hexagonal platinum lead telluride (Pt₂Pb₂Te) (space group P6₃mc) by DFT (r2SCAN) → conventional cell volume 243.0 Å³, number of formula units Z 2
tetragonal lanthanum yttrium aluminum oxide (LaYAl₂O₆) (space group P4/mmm) by MACE-MPA-0+D3(BJ) (machine-learned potential) → conventional cell volume (10 atoms) 104.7 Å³, volume per atom 10.47 Å³
tetragonal Pb (lead) (space group I4₁/amd) by DFT (r2SCAN) → conventional cell volume (4 atoms) 128.5 Å³
orthorhombic Ga₄Al₂Sb₅As (space group C222) by hybrid DFT (HSE06) → conventional cell volume 540.3 Å³, number of formula units Z 2